Simulation summary

| Compound | Symmetry | System | Functional | Remark | Result |
|---|---|---|---|---|---|
| monoclinic NbO2 (niobium(IV) oxide) | #13 | - | r2SCAN with spin–orbit coupling | The undoped crystal's own electrons and holes change the coefficient by 10 μV/K or more up to 10²¹ per cm³ at 300 K, up to 10²¹ at 600 K and up to 10²¹ at 900 K, and the second set's often at heavier doping and lower temperature too. Those values, of which some even have their sign reversed, hang on the overlap, and on giving electrons and holes the same relaxation time. r2SCAN can close a real gap | intrinsic conductivity per unit relaxation time (σ/τ) along the best-conducting principal axis at T = 300 K 75 ×10¹⁸ per Ω m s; intrinsic conductivity per unit relaxation time (σ/τ) along the best-conducting principal axis at T = 600 K 83 ×10¹⁸ per Ω m s; intrinsic conductivity per unit relaxation time (σ/τ) along the best-conducting principal axis at T = 900 K 92 ×10¹⁸ per Ω m s; undoped σ/τ along the second-best conducting axis at 300 K 38 ×10¹⁸ per Ω m s; undoped σ/τ along the second-best conducting axis at 600 K 42 ×10¹⁸ per Ω m s; undoped σ/τ along the second-best conducting axis at 900 K 48 ×10¹⁸ per Ω m s |
| Y3MgAgAu2In2 | Amm2 | - | r2SCAN | - | Re ε_r at 633 nm wavelength -3.9; imaginary permittivity ε″ at 633 nm 19 |
| rhombohedral ZnRhCaSr | #160 | - | r2SCAN+rVV10 | metallic, and in good metals electrons carry most of the heat | ratio of bulk to shear moduli (K/G) 2.62; longitudinal elastic wave velocity (v_l) 3.30 km/s; shear-wave speed c_s 1.66 km/s; Debye velocity 1.86 km/s; Debye temp. 179 K; minimum phonon thermal conductivity 0.39 W/(m K) |
| triclinic C8H7N3O4 | #2 | - | r2SCAN+rVV10 | - | minimum H–O interatomic distance 1.02 Å; minimum H–N interatomic distance 1.03 Å; minimum C–H interatomic distance 1.08 Å; minimum C–O interatomic distance 1.22 Å; minimum C–N interatomic distance 1.32 Å |
| rhombohedral Cr3WZr2 | #166 | - | rSCAN | - | electronic density of states near the Fermi level (within about 0.4 eV) 0.718 states/eV per atom |
| Fe2Sb3As | Pm | - | r2SCAN | - | saturation magnetic polarisation J_s 0.089 T; spin polarization at E_F 19 % |
| CaCoOS | P63mc | - | r2SCAN | - | ΔE_f -1.87 eV per atom |
| tetragonal V4Ag2CaO12 | #125 | holes | HSE06 with spin–orbit coupling | The holes are so heavy that they may hop rather than move in bands, which the calculation assumes | thermopower at 600 K for a doping level of 1e+18 cm⁻³ 763 μV/K; thermopower at 600 K for a doping level of 1e+19 cm⁻³ 565 μV/K; thermopower at 600 K for a doping level of 1e+20 cm⁻³ 368 μV/K; thermopower at 600 K for a doping level of 1e+21 cm⁻³ 176 μV/K |
| bilayer with MoSeS on top of ZrS2 | - | - | r2SCAN+rVV10 | - | interlayer binding energy 15.45 meV/Å^2; interlayer distance d 3.353 Å; dipole-induced potential step at the interface -0.025 eV |
| monoclinic Co3C2O10Se2 | #12 | - | r2SCAN+U | - | root-mean-square displacement of Co along one axis at 0 K 0.043 Å; root-mean-square displacement of C along one axis at 0 K 0.055 Å; root-mean-square displacement of Se along one axis at 0 K 0.039 Å; root-mean-square displacement of O along one axis at 0 K 0.061 Å |
| tetragonal Li2TeO4 (lithium tellurate) | #91 | T = 300 K | r2SCAN | - | cubic anharmonic force as a percentage of the harmonic force at classical thermal displacements 15; four-phonon scattering as a percentage of all scattering of heat-carrying phonons 6; percentage contribution of tunneling to thermal conductivity 11 |
| Ba2HfSnO6 | Fm-3m | holes | r2SCAN with spin–orbit coupling | - | maximum power factor per unit relaxation time (PF/τ) at 300 K 35 ×10¹⁰ W/(m K² s); maximum power factor per unit relaxation time (PF/τ) at 600 K 59 ×10¹⁰ W/(m K² s); maximum power factor per unit relaxation time (PF/τ) at 900 K 71 ×10¹⁰ W/(m K² s) |
| YPd2Al | P63/mmc | - | r2SCAN | - | magnetic moment 0.00 μ_B/atom |
| orthorhombic Al3Ir2Ca | #63 | - | r2SCAN | - | interband ε_2 at 3 eV 6.2; interband ε_2 at 5 eV 8.5 |
| kawazulite (Bi2Te2Se) | - | point defect Pb_Bi, growth conditions most conducive to defect formation | r2SCAN+rVV10 with HSE06 band edges | - | energy of formation for net charge 0 with the electron chemical potential at the VBM 0.55 eV; energy of formation for net charge -1 with the electron chemical potential at the VBM 0.55 eV |
| tetragonal Au4Ba2Ge3As | #115 | - | r2SCAN | - | unscreened free-electron (Drude) plasma energy 4.02 eV; lowest principal unscreened plasma frequency 2.26 eV; first (lowest) plasmon energy 11.56 eV; −ε_1/ε_2 at 633 nm 0.26; solar absorptance at zero transmittance 41 %; visible transmittance T_vis at a film thickness of 10 nm 35 % |
| P21 AsS2(100) on R-3c AlF3(0001) | - | - | r2SCAN+rVV10 | - | W_sep 0.22 J/m^2; shortest nearest-neighbour distance across the interface 2.37 Å; interfacial dipole shift -1.99 eV |
| tetragonal Hg4Te3S | #115 | - | r2SCAN+rVV10 | - | abs. cross section per particle volume (small sphere in water, 400–700 nm) 12 μm²/μm³; abs. cross section per particle volume (small sphere in water, 700–1350 nm) 2.7 μm²/μm³ |
| monoclinic TaTi5C6 | #12 | - | r2SCAN | - | resistivity ρ at 300 K 13.3 uOhm cm |
| BaZn | Pm-3m | - | r2SCAN | - | plasma frequency 4.94 eV; r.m.s. Fermi speed 6.66 ×10⁵ m/s; ρλ 13.7 ×10⁻¹⁶ Ω m² |
| ScCoSn3 | Cmmm | - | r2SCAN | - | Re ε_r at 633 nm wavelength 6.1; imaginary permittivity ε″ at 633 nm 23 |
| monoclinic MnBaGe2S6 | #15 | - | r2SCAN | - | number of electrons in occupied 4p states per Ge atom 2.1; number of electrons in occupied 3p states per S atom 4.8; DOS-weighted average of E − E_VBM over occupied S 3p states -2.65 eV |
| rhombohedral KIF6 (potassium hexafluoroiodate(V)) | #148 | - | r2SCAN shifted to the HSE06 gap | - | RI (long-wavelength limit) 1.68; high-frequency relative permittivity 2.81; n(589 nm) 1.72; long-wavelength birefringence 0.024; Δn at 589 nm 0.019; Abbe no. 25 |
| SrBi6V4O20 | P-1 | electrons | r2SCAN with spin–orbit coupling | The electrons are so heavy that they may hop rather than move in bands, which the calculation assumes | thermopower at 300 K for a doping level of 1e+18 cm⁻³ -695 μV/K; thermopower at 300 K for a doping level of 1e+19 cm⁻³ -496 μV/K; thermopower at 300 K for a doping level of 1e+20 cm⁻³ -297 μV/K; thermopower at 300 K for a doping level of 1e+21 cm⁻³ -90 μV/K |
| tetragonal AlAg2 | #139 | - | r2SCAN | without LO-TO splitting | highest Γ-point phonon frequency 212 1/cm |
| rhombohedral Cu4CaSb2 | #166 | - | MACE-MPA-0 (machine-learned potential) | - | ΔE_f -0.24 eV per atom |
| orthorhombic C9H14Cl3HgN | #40 | - | r2SCAN+rVV10 | - | avg. Bader vol. (N) 7.5 Å³; avg. Bader vol. (H) 6.4 Å³; avg. Bader vol. (Hg) 23.1 Å³; avg. Bader vol. (C) 10.7 Å³; avg. Bader vol. (Cl) 32.4 Å³ |
| tetragonal In5AgTe8(001) slab | #111 | - | r2SCAN+rVV10 | - | surface ionization energy 5.13 eV |
| RbLaSe2 | R-3m | - | r2SCAN+rVV10 and r2SCAN | - | average LO phonon energy 23 meV |
| cubic Pb6Ba2Li | #225 | - | r2SCAN | - | intensity reflection coefficient at 450 nm 67 %; intensity reflection coefficient at 550 nm 67 %; intensity reflection coefficient at 633 nm 65 %; intensity reflection coefficient at 650 nm 65 % |
| TlBe2PuF8 | P-1 | - | r2SCAN+U | - | V_zz(Tl) 5.89 ×10²¹ V/m²; thallium electric field gradient (EFG) asymmetry parameter 0.57; V_zz(Be) -0.38 ×10²¹ V/m²; beryllium electric field gradient (EFG) asymmetry parameter 0.31; Be quadrupolar coupling magnitude 0.491 MHz; highest pure quadrupole resonance frequency of beryllium 0.249 MHz |
| trigonal Al2AuPt3Y2 | #156 | - | r2SCAN | - | resistivity ρ at 300 K 21.8 uOhm cm |